Calculated properties

Compound & Space group & System & Method & Result \\
\hline
Nb2W2C3 & R3m & - & GGA-PBEsol & lowest optical phonon at the zone centre (negative if imaginary) 84.43 cm⁻¹; resistivity from phonons at 300 K (in the basal plane) 38.26 μΩ cm; resistivity from phonons at 300 K (along c) 73.22 μΩ cm; electron-phonon coupling constant λ 0.607; electrons' mean free path at 300 K 3.451 nm \\
CsRbSn$_{2}$O$_{3}$ & #166 & under biaxial strain of -1.6% in the (10$\bar{1}$0) plane & HISS & lowest optical phonon at the zone centre (negative if imaginary) 51.18 cm⁻¹ \\
GaAl$_{2}$As$_{2}$Bi & #119 & - & PET-MAD-S 1.6 (machine-learned potential) & lowest optical phonon at the zone centre (negative if imaginary) 61.43 cm⁻¹ \\
Mg$_{2}$Cd$_{2}$Hg$_{2}$TeS$_{5}$ & #5 & +3% uniaxial deformation along [010] & r²SCAN & lowest optical phonon at the zone centre (negative if imaginary) 18.37 cm⁻¹ \\
LaYSb$_{2}$B$_{2}$N$_{2}$ & #99 & - & GGA-PBEsol & lowest optical phonon at the zone centre (negative if imaginary) -163.3 cm⁻¹ \\
CsKS$_{2}$ & #44 & - & SevenNet-0 (machine-learned potential) & lowest optical phonon at the zone centre (negative if imaginary) 69.99 cm⁻¹ \\
V9Ti2Re & Cmmm & - & GGA-PBEsol & lowest optical phonon at the zone centre (negative if imaginary) 135.3 cm⁻¹ \\
KLuO$_{2}$ & #194 & - & PBE0 & lowest optical phonon at the zone centre (negative if imaginary) 40.44 cm⁻¹ \\
Cd$_{4}$ZnTe$_{5}$ & #119 & - & LC-ωPBE & lowest optical phonon at the zone centre (negative if imaginary) 34.05 cm⁻¹ \\
YAgZnAl2 & I4mm & - & MACE-MPA-0 (machine-learned potential) & lowest optical phonon at the zone centre (negative if imaginary) 86.53 cm⁻¹ \\
Al$_{5}$N$_{4}$P & #119 & - & GGA-PBEsol & lowest optical phonon at the zone centre (negative if imaginary) 128.2 cm⁻¹ \\
Y3PdAg2 & P4/mmm & on the lattice of Y3PdZn2 & HSE & lowest optical phonon at the zone centre (negative if imaginary) 59.19 cm⁻¹ \\
Mo$_{3}$N & #182 & - & MACE-MPA-0 (machine-learned potential) & lowest optical phonon at the zone centre (negative if imaginary) 80.22 cm⁻¹ \\
Cu2PbGeCl6 & R-3 & - & GGA-PBEsol & lowest optical phonon at the zone centre (negative if imaginary) 17.79 cm⁻¹; mean electronic relative permittivity 5.361; long-wavelength refractive index (mean over directions) 2.315 \\
In$_{3}$Al$_{2}$P$_{3}$Sb$_{2}$ & #160 & - & PET-OMat-S (machine-learned potential) & lowest optical phonon at the zone centre (negative if imaginary) 30.60 cm⁻¹ \\
Pb$_{4}$CdSe$_{2}$Te$_{3}$ & #160 & - & PET-OMat-S (machine-learned potential) & lowest optical phonon at the zone centre (negative if imaginary) 25.84 cm⁻¹ \\
Y$_{2}$NiZn & #225 & - & SOGGA & lowest optical phonon at the zone centre (negative if imaginary) 65.20 cm⁻¹ \\
CaMgCu & P4/nmm & - & GGA-PBEsol & lowest optical phonon at the zone centre (negative if imaginary) 98.88 cm⁻¹; resistivity from phonons at 300 K (in the basal plane) 7.463 μΩ cm; resistivity from phonons at 300 K (along c) 14.50 μΩ cm; electron-phonon coupling constant λ 0.244; electrons' mean free path at 300 K 13.77 nm \\
TiPdS$_{2}$ & #187 & - & GGA-PBEsol & lowest optical phonon at the zone centre (negative if imaginary) 89.39 cm⁻¹ \\
V5Al & Cmmm & at 5 GPa & r²SCAN & lowest optical phonon at the zone centre (negative if imaginary) 155.2 cm⁻¹ \\
VAu & Pmma & - & PET-MAD-S 1.6 (machine-learned potential) & lowest optical phonon at the zone centre (negative if imaginary) 75.96 cm⁻¹ \\
Pb2SeTe & Pmm2 & +1.6% uniaxial strain along [010] & GFN1-xTB (tight binding) & lowest optical phonon at the zone centre (negative if imaginary) -63.81 cm⁻¹ \\
KGeO6I & P312 & - & optB88-vdW & lowest optical phonon at the zone centre (negative if imaginary) 124.3 cm⁻¹ \\
Pb2ZnI6 & P-31m & on the lattice of Pb2CdI6 & r²SCAN+D3(BJ) & lowest optical phonon at the zone centre (negative if imaginary) 10.73 cm⁻¹ \\